Simulation summary

CrIr2Rh5 (space group I4/mmm) by DFT (r2SCAN) -> 450 nm reflectance 72 %, 550 nm reflectance 76 %, 633 nm reflectance 76 %, 650 nm reflectance 76 %
Be5Rh6Ta (space group Immm) by DFT (r2SCAN) -> 450 nm reflectance 47 %, 550 nm reflectance 50 %, 633 nm reflectance 51 %, 650 nm reflectance 51 %
As4Au4Ba3 (space group C2/m) by r2SCAN+rVV10 -> 450 nm reflectance 40 %, 550 nm reflectance 47 %, 633 nm reflectance 46 %, 650 nm reflectance 46 %
ScPd14Te (space group P4/mmm) by DFT (r2SCAN) -> 450 nm reflectance 55 %, 550 nm reflectance 57 %, 633 nm reflectance 63 %, 650 nm reflectance 64 %
C2La6NS3 (space group C2/m) by DFT (r2SCAN) -> 450 nm reflectance 23 %, 550 nm reflectance 21 %, 633 nm reflectance 22 %, 650 nm reflectance 22 %
YRuBN (space group P4/nmm) by DFT (r2SCAN) -> 450 nm reflectance 40 %, 550 nm reflectance 46 %, 633 nm reflectance 53 %, 650 nm reflectance 54 %
Ge4IrLa2Rh (space group Amm2) by DFT (r2SCAN) -> 450 nm reflectance 41 %, 550 nm reflectance 45 %, 633 nm reflectance 48 %, 650 nm reflectance 50 %
Ga3NiRu2Sc3 (space group P-62m) by DFT (r2SCAN) -> 450 nm reflectance 54 %, 550 nm reflectance 53 %, 633 nm reflectance 51 %, 650 nm reflectance 52 %
Co2HfPd (space group P4/mmm) by DFT (r2SCAN) -> 450 nm reflectance 58 %, 550 nm reflectance 59 %, 633 nm reflectance 55 %, 650 nm reflectance 54 %
C2ReY2 (space group Pnma) by DFT (r2SCAN) -> 450 nm reflectance 43 %, 550 nm reflectance 40 %, 633 nm reflectance 41 %, 650 nm reflectance 42 %
Co3RuY2 (space group P6_3/mmc) by DFT (r2SCAN) -> 450 nm reflectance 60 %, 550 nm reflectance 57 %, 633 nm reflectance 58 %, 650 nm reflectance 58 %
Al3Ge2Mg3Ni (space group P-62m) by DFT (r2SCAN) -> 450 nm reflectance 58 %, 550 nm reflectance 62 %, 633 nm reflectance 65 %, 650 nm reflectance 65 %
TiNb3Ga2N2 (space group P3m1) by DFT (r2SCAN) -> 450 nm reflectance 59 %, 550 nm reflectance 54 %, 633 nm reflectance 54 %, 650 nm reflectance 54 %
Y2PtAg (space group Fm-3m) by DFT (r2SCAN) -> 450 nm reflectance 25 %, 550 nm reflectance 29 %, 633 nm reflectance 58 %, 650 nm reflectance 65 %
PdPt6Ta2 (space group C2/m) by DFT (r2SCAN) -> 450 nm reflectance 55 %, 550 nm reflectance 57 %, 633 nm reflectance 60 %, 650 nm reflectance 60 %
Al7Si5U4 (space group I4/mmm) by DFT (r2SCAN) -> 450 nm reflectance 54 %, 550 nm reflectance 54 %, 633 nm reflectance 59 %, 650 nm reflectance 60 %